First-principles data

## cubic K2PtH6 (space group Fm-3m, No. 225)
r²SCAN results
conventional cell volume: 534.2 Å³
number of atoms in the cell: 36

## triclinic C18H28MnN6O2S2 (space group P-1, No. 2)
r2SCAN+rVV10 results
conventional cell volume: 548.3 Å³
number of formula units Z: 1